Simulation summary

| Compound | Space group | Functional | Direction-averaged hole mass from G0W0 [m_e] |
|---|---|---|---|
| AlGeO3 | P-31m | G0W0@r2SCAN, with spin-orbit coupling where it matters, averaged at 300 K, over all directions | 0.63 |
| SrZn2P2 | P-3m1 | G0W0@r2SCAN, with spin-orbit coupling where it matters, averaged at 300 K, over all directions | 0.44 |